r²SCAN predicts that monoclinic Mg2Pd4Sn3 in C2/m has an absorptive part of the interband relative permittivity at 3 eV of 7.8 and an absorptive part of the interband relative permittivity at 5 eV of 6.9.

r2SCAN+rVV10 with HSE06 band edges gives YSe(100) [Fm-3m] on top of InN(10-10) [P63mc] (remark: this method failed a lab check: a barrier's change between two metals on one substrate) an Ec − EF at the interface of -0.79 eV and an EF − Ev at the interface of 1.48 eV.

r²SCAN gives rhombohedral Cs2KZrF6 in R-3 a hole effective mass in the ab plane of 37 m_0.

GGA-PBEsol gives Cu2Al2SeS3 in Pm a relative permittivity εr (electronic contribution, averaged over directions) of 5.097 and a mean long-wavelength refractive index of 2.258.

r2SCAN with spin–orbit coupling gives orthorhombic Rb5(HF2)F4·2H2O in Pccn an Eg (r2SCAN+SOC) of 6.33 eV.

r²SCAN gives rhombohedral Ti8ON4 in R-3m a net magnetic moment μ of 0.00 μB/atom.

HSE predicts that Lu substituting for Y (16-fold site) in YNi3 in C2/m (1 in 9) has a density of states within about 0.4 eV of the Fermi energy of 0.307 states/eV per atom, a spin polarization near the Fermi level of 17.18 %, a net spin magnetisation per cell of 11.8 μB and a maximum local spin moment of 0.759 μB.

r²SCAN predicts that Nb7Ge in F4132 has a V/N of 17.7 Å³ per atom.

r2SCAN+rVV10 predicts that Fm-3m YB12(110) on Cmc21 Si2N2O(110) has a shortest nearest-neighbour distance across the interface of 1.56 angstrom and an interface dipole potential step ΔV of 1.26 eV.

HSE gives tetragonal NiAl4Ga in P4/mmm (lattice parameters set to NiAl4Si values) a lowest zone-center optical phonon frequency (negative if imaginary) of 153.6 cm-1.

GGA-PBEsol gives orthorhombic Ni2Cu3 in Immm (under biaxial strain of +2% in the (100) plane) a V/N of 11.2 Å³ per atom.

MACE-MPA-0 (machine-learned potential) gives orthorhombic PtAu3 in Pmmm a V/N of 17.4 Å³ per atom.